- Sc5TiCo6 in Cmmm: r²SCAN energy above the hull (EAH) 7 meV per atom, cohesive energy (E_coh) 4.75 eV/atom, total DOS at the Fermi energy 0.36 per eV per atom, γ_band 10.2 mJ/(mol K²), ρ 5.75 g/cm^3
- Ba8Fe3N8 in C2/m: r²SCAN energy above the hull (EAH) 38 meV per atom, cohesive energy (E_coh) 4.30 eV/atom, total DOS at the Fermi energy 0.17 per eV per atom, γ_band 7.6 mJ/(mol K²), ρ 5.43 g/cm^3